Calculated properties

Within vdW-DF3-opt2, DyOBr in R-3m is found to have a formation energy per atom of -3.1 eV/atom.
Within r²SCAN, a substitutionally disordered alloy of MgxZn1−xSiAs2 (x = 0.633) in I-42d is found to have a formation energy per atom of -0.4 eV/atom.
LiLa2AuO2TeS in Pm (2 + 2 superlattice) was studied in r²SCAN, where its formation energy per atom equals -2.4 eV/atom.
Within PBEsol, CaLa in P4/nmm is found to have a formation energy per atom of 0.0 eV/atom.
CsPdBr3 in C2/m was studied in r2SCAN+D3(BJ)-ATM, where its formation energy per atom equals -1.2 eV/atom.
Within r²SCAN, RbGaPH in P63mc is found to have a formation energy per atom of -0.5 eV/atom.
Within r²SCAN, Sc2Hf3Zn2 in R3m is found to have a formation energy per atom of -0.1 eV/atom.
YAu3Ga2 in C2/m was studied in r²SCAN, where its formation energy per atom equals -0.6 eV/atom.